{"formula": "Mg3Nb2O8", "sg": "Cmce", "case": "Sm on Mg's site, site 8e at 0.25 0.13 0.25", "xc": "r2SCAN with HSE06 band edges", "remark": "further charges may be stable", "no-phonon line energy for hole trapping by the defect in charge state 0 [eV]": 4.81, "Franck–Condon shift for hole capture at charge 0 [eV]": 1.14, "average phonon energy ⟨ħω⟩ for hole trapping at a defect of charge 0 [meV]": 62, "lower-bound estimate of the Huang–Rhys parameter S for hole trapping in charge state 0": 18.5, "classical energy barrier for hole capture by multiphonon emission at charge 0 [eV]": 2.97, "luminescence peak if a centre of charge 0 captures a hole radiatively [eV]": 3.68}
{"formula": "La3AlO6", "sg": "Cmc21", "case": "Mg on Al's site", "xc": "r2SCAN with HSE06 band edges", "zero-phonon line for electron capture in charge state 0 [eV]": 4.83, "E_rel (e⁻ capture at q = 0) [eV]": 1.41, "mean phonon energy of the q → q − 1 electron-capture transition with q = 0 [meV]": 49, "lower-bound Huang-Rhys factor for capture of an electron by the defect with charge 0": 28.5, "classical barrier for nonradiative electron capture in the 0 charge state [eV]": 2.08, "PL band maximum ħω_max for radiative capture of a CBM electron in charge state 0 [eV]": 3.42}
{"formula": "magnesium cadmium sulfide (Mg4CdS5)", "sg": "I-4m2", "case": "cadmium vacancy defect (Vac_Cd)", "xc": "r2SCAN with HSE06 band edges", "zero-phonon line for electron capture in charge state -1 [eV]": 1.64, "E_rel (e⁻ capture at q = -1) [eV]": 0.60, "mean phonon energy of the q → q − 1 electron-capture transition with q = -1 [meV]": 32, "lower-bound Huang-Rhys factor for capture of an electron by the defect with charge -1": 18.7, "classical barrier for nonradiative electron capture in the -1 charge state [eV]": 0.44, "PL band maximum ħω_max for radiative capture of a CBM electron in charge state -1 [eV]": 1.03}
{"formula": "Ba(NO3)Cl", "sg": "Pnma", "case": "sulfur replacing chlorine (S_Cl)", "xc": "r2SCAN with HSE06 band edges", "no-phonon line energy for hole trapping by the defect in charge state -1 [eV]": 2.88, "Franck–Condon shift for hole capture at charge -1 [eV]": 1.02, "average phonon energy ⟨ħω⟩ for hole trapping at a defect of charge -1 [meV]": 29, "lower-bound estimate of the Huang–Rhys parameter S for hole trapping in charge state -1": 35.8, "classical energy barrier for hole capture by multiphonon emission at charge -1 [eV]": 0.84, "luminescence peak if a centre of charge -1 captures a hole radiatively [eV]": 1.85}
{"formula": "lithium orthoniobate (Li3NbO4)", "sg": "P2/c", "case": "nitrogen replacing oxygen (N_O), site 4g at 0.27 0.39 0.5", "xc": "r2SCAN with HSE06 band edges", "remark": "further charges may be stable", "zero-phonon line for electron capture in charge state 0 [eV]": 3.60}
{"formula": "Sc2TeO6", "sg": "P42/mnm", "case": "Nd on Sc's site", "xc": "r2SCAN with HSE06 band edges", "no-phonon line energy for hole trapping by the defect in charge state -2 [eV]": 3.17, "Franck–Condon shift for hole capture at charge -2 [eV]": 0.86, "average phonon energy ⟨ħω⟩ for hole trapping at a defect of charge -2 [meV]": 75, "lower-bound estimate of the Huang–Rhys parameter S for hole trapping in charge state -2": 11.5, "classical energy barrier for hole capture by multiphonon emission at charge -2 [eV]": 1.55, "luminescence peak if a centre of charge -2 captures a hole radiatively [eV]": 2.31}
{"formula": "lead samarium aluminum oxide (Pb2SmAl3O8)", "sg": "Pn-3m", "case": "zirconium replacing samarium (Zr_Sm)", "xc": "r2SCAN with HSE06 band edges", "remark": "further charges may be stable; The perfect crystal gains by a distortion that a defect or a carrier set off in another calculation, so it is probably unstable at 0 K, and these numbers are for the undistorted form", "no-phonon line energy for hole trapping by the defect in charge state 0 [eV]": 3.46, "Franck–Condon shift for hole capture at charge 0 [eV]": 1.04, "average phonon energy ⟨ħω⟩ for hole trapping at a defect of charge 0 [meV]": 38, "lower-bound estimate of the Huang–Rhys parameter S for hole trapping in charge state 0": 27.6, "classical energy barrier for hole capture by multiphonon emission at charge 0 [eV]": 1.41, "luminescence peak if a centre of charge 0 captures a hole radiatively [eV]": 2.42}
{"formula": "tetragonal strontium hafnate", "sg": "I4/mcm", "case": "lithium replacing strontium (Li_Sr)", "xc": "r2SCAN with HSE06 band edges", "remark": "The perfect crystal gains by a distortion that a defect or a carrier set off in another calculation, so it is probably unstable at 0 K, and these numbers are for the undistorted form", "zero-phonon line for electron capture in charge state 0 [eV]": 4.77, "E_rel (e⁻ capture at q = 0) [eV]": 1.11, "mean phonon energy of the q → q − 1 electron-capture transition with q = 0 [meV]": 53, "lower-bound Huang-Rhys factor for capture of an electron by the defect with charge 0": 21.0, "classical barrier for nonradiative electron capture in the 0 charge state [eV]": 3.01, "PL band maximum ħω_max for radiative capture of a CBM electron in charge state 0 [eV]": 3.66}
{"formula": "Ag2BeGeS4", "sg": "I-4", "case": "fluorine replacing sulfur (F_S)", "xc": "r2SCAN with HSE06 band edges", "zero-phonon line for electron capture in charge state 0 [eV]": 1.47, "E_rel (e⁻ capture at q = 0) [eV]": 0.79, "mean phonon energy of the q → q − 1 electron-capture transition with q = 0 [meV]": 32, "classical barrier for nonradiative electron capture in the 0 charge state [eV]": 0.15, "PL band maximum ħω_max for radiative capture of a CBM electron in charge state 0 [eV]": 0.68, "emission FWHM at 300 K for electron capture in charge state 0 [eV]": 0.50}
{"formula": "silver tetrafluoroaurate (AgAuF4)", "sg": "I4/mcm", "case": "fluorine self-interstitial (F_i)", "xc": "r2SCAN with HSE06 band edges", "no-phonon line energy for hole trapping by the defect in charge state -1 [eV]": 1.52, "Franck–Condon shift for hole capture at charge -1 [eV]": 0.21, "luminescence peak if a centre of charge -1 captures a hole radiatively [eV]": 1.30, "emission linewidth at 300 K for hole capture by the -1 charge state [eV]": 0.25}
{"formula": "BiSiTe3", "sg": "P-31m", "case": "selenium replacing tellurium (Se_Te)", "xc": "r2SCAN+rVV10 with HSE06 band edges", "no-phonon line energy for hole trapping by the defect in charge state -2 [eV]": 0.94, "Franck–Condon shift for hole capture at charge -2 [eV]": 0.33, "average phonon energy ⟨ħω⟩ for hole trapping at a defect of charge -2 [meV]": 14, "lower-bound estimate of the Huang–Rhys parameter S for hole trapping in charge state -2": 23.5, "classical energy barrier for hole capture by multiphonon emission at charge -2 [eV]": 0.28, "luminescence peak if a centre of charge -2 captures a hole radiatively [eV]": 0.61}
{"formula": "Ba6SrZr(BO3)6", "sg": "R-3", "case": "boron vacancy defect (Vac_B)", "xc": "r2SCAN with HSE06 band edges", "remark": "further charges may be stable", "no-phonon line energy for hole trapping by the defect in charge state -2 [eV]": 2.99}
{"formula": "barium gallium niobium oxide (Ba2GaNbO6)", "sg": "Fm-3m", "case": "gallium-on-niobium antisite defect (Ga_Nb)", "xc": "r2SCAN with HSE06 band edges", "zero-phonon line for electron capture in charge state -1 [eV]": 3.66, "E_rel (e⁻ capture at q = -1) [eV]": 0.83, "mean phonon energy of the q → q − 1 electron-capture transition with q = -1 [meV]": 50, "lower-bound Huang-Rhys factor for capture of an electron by the defect with charge -1": 16.5, "classical barrier for nonradiative electron capture in the -1 charge state [eV]": 2.42, "PL band maximum ħω_max for radiative capture of a CBM electron in charge state -1 [eV]": 2.83}
{"formula": "K2GeSe3", "sg": "P-1", "case": "interstitial H", "xc": "r2SCAN+rVV10 with HSE06 band edges", "zero-phonon line for electron capture in charge state 0 [eV]": 1.47, "E_rel (e⁻ capture at q = 0) [eV]": 1.41}
{"formula": "MgCd4Te5", "sg": "R3m", "case": "Cr on Mg's site", "xc": "r2SCAN+rVV10 with HSE06 band edges", "no-phonon line energy for hole trapping by the defect in charge state -1 [eV]": 1.33, "Franck–Condon shift for hole capture at charge -1 [eV]": 0.15, "average phonon energy ⟨ħω⟩ for hole trapping at a defect of charge -1 [meV]": 20, "lower-bound estimate of the Huang–Rhys parameter S for hole trapping in charge state -1": 7.3, "classical energy barrier for hole capture by multiphonon emission at charge -1 [eV]": 2.41, "luminescence peak if a centre of charge -1 captures a hole radiatively [eV]": 1.19}
{"formula": "WMo3Se2S6", "sg": "P-6m2", "case": "sulfur vacancy defect (Vac_S), site 2g at 0 0 0.31", "xc": "r2SCAN+rVV10 with HSE06 band edges", "no-phonon line energy for hole trapping by the defect in charge state -1 [eV]": 0.85, "Franck–Condon shift for hole capture at charge -1 [eV]": 0.06, "luminescence peak if a centre of charge -1 captures a hole radiatively [eV]": 0.78, "emission linewidth at 300 K for hole capture by the -1 charge state [eV]": 0.14}
{"formula": "lutetium bismuth oxide (LuBiO3)", "sg": "Pnma", "case": "tin replacing bismuth (Sn_Bi)", "xc": "r2SCAN with HSE06 band edges", "zero-phonon line for electron capture in charge state 0 [eV]": 2.24, "E_rel (e⁻ capture at q = 0) [eV]": 1.05, "mean phonon energy of the q → q − 1 electron-capture transition with q = 0 [meV]": 52, "classical barrier for nonradiative electron capture in the 0 charge state [eV]": 0.33, "PL band maximum ħω_max for radiative capture of a CBM electron in charge state 0 [eV]": 1.19, "emission FWHM at 300 K for electron capture in charge state 0 [eV]": 0.63}
{"formula": "w-boron nitride", "case": "oxygen replacing nitrogen (O_N)", "xc": "r2SCAN with HSE06 band edges", "no-phonon line energy for hole trapping by the defect in charge state -1 [eV]": 5.07, "Franck–Condon shift for hole capture at charge -1 [eV]": 2.79, "average phonon energy ⟨ħω⟩ for hole trapping at a defect of charge -1 [meV]": 73, "lower-bound estimate of the Huang–Rhys parameter S for hole trapping in charge state -1": 38.1, "classical energy barrier for hole capture by multiphonon emission at charge -1 [eV]": 0.47, "luminescence peak if a centre of charge -1 captures a hole radiatively [eV]": 2.29}
{"formula": "Ca2GeSiN4", "sg": "I-4", "case": "oxygen replacing nitrogen (O_N)", "xc": "r2SCAN with HSE06 band edges", "no-phonon line energy for hole trapping by the defect in charge state -1 [eV]": 2.86, "Franck–Condon shift for hole capture at charge -1 [eV]": 1.07, "average phonon energy ⟨ħω⟩ for hole trapping at a defect of charge -1 [meV]": 55, "lower-bound estimate of the Huang–Rhys parameter S for hole trapping in charge state -1": 19.7, "classical energy barrier for hole capture by multiphonon emission at charge -1 [eV]": 0.75, "luminescence peak if a centre of charge -1 captures a hole radiatively [eV]": 1.79}
{"formula": "hexagonal delafossite copper scandium oxide", "case": "scandium-on-copper antisite defect (Sc_Cu)", "xc": "r2SCAN with HSE06 band edges", "remark": "further charges may be stable", "no-phonon line energy for hole trapping by the defect in charge state +1 [eV]": 2.03, "Franck–Condon shift for hole capture at charge +1 [eV]": 0.47, "average phonon energy ⟨ħω⟩ for hole trapping at a defect of charge +1 [meV]": 68, "lower-bound estimate of the Huang–Rhys parameter S for hole trapping in charge state +1": 6.9, "classical energy barrier for hole capture by multiphonon emission at charge +1 [eV]": 1.31, "luminescence peak if a centre of charge +1 captures a hole radiatively [eV]": 1.56}
{"formula": "Mg2CdSeS2", "sg": "Cmc2_1", "case": "sulfur vacancy defect (Vac_S)", "xc": "r2SCAN+rVV10 with HSE06 band edges", "remark": "further charges may be stable", "no-phonon line energy for hole trapping by the defect in charge state +1 [eV]": 1.86, "Franck–Condon shift for hole capture at charge +1 [eV]": 1.18, "average phonon energy ⟨ħω⟩ for hole trapping at a defect of charge +1 [meV]": 18, "lower-bound estimate of the Huang–Rhys parameter S for hole trapping in charge state +1": 64.3, "classical energy barrier for hole capture by multiphonon emission at charge +1 [eV]": 0.10, "luminescence peak if a centre of charge +1 captures a hole radiatively [eV]": 0.69}
{"formula": "cadmium zinc telluride (Cd2ZnTe3)", "sg": "Cc", "case": "fluorine replacing tellurium (F_Te), site 4a at 0.14 0.08 0.38", "xc": "r2SCAN+rVV10 with HSE06 band edges", "zero-phonon line for electron capture in charge state 0 [eV]": 1.10, "mean phonon energy of the q → q − 1 electron-capture transition with q = 0 [meV]": 11, "classical barrier for nonradiative electron capture in the 0 charge state [eV]": 0.00}
{"formula": "M-terbium tantalate", "case": "tantalum self-interstitial (Ta_i)", "xc": "r2SCAN with HSE06 band edges", "remark": "further charges may be stable", "no-phonon line energy for hole trapping by the defect in charge state +3 [eV]": 2.97, "Franck–Condon shift for hole capture at charge +3 [eV]": 0.89, "average phonon energy ⟨ħω⟩ for hole trapping at a defect of charge +3 [meV]": 54, "lower-bound estimate of the Huang–Rhys parameter S for hole trapping in charge state +3": 16.5, "luminescence peak if a centre of charge +3 captures a hole radiatively [eV]": 2.09}
{"formula": "La(CN2)Cl", "sg": "P21/m", "case": "Cl vacancy", "xc": "r2SCAN with HSE06 band edges", "no-phonon line energy for hole trapping by the defect in charge state 0 [eV]": 3.67, "Franck–Condon shift for hole capture at charge 0 [eV]": 0.69, "average phonon energy ⟨ħω⟩ for hole trapping at a defect of charge 0 [meV]": 39, "lower-bound estimate of the Huang–Rhys parameter S for hole trapping in charge state 0": 17.8, "classical energy barrier for hole capture by multiphonon emission at charge 0 [eV]": 3.20, "luminescence peak if a centre of charge 0 captures a hole radiatively [eV]": 2.98}